Simulation summary

DFT (r2SCAN) gives B$_5$P$_2$As$_2$Sb (R3m) a formation energy of -0.08 eV/atom.

PBEsol+D3(BJ) predicts that InGaSe$_3$ (C2/m) (remark: doubtful: it includes the strain energy of another functional's geometry) has a formation energy of -0.42 eV/atom.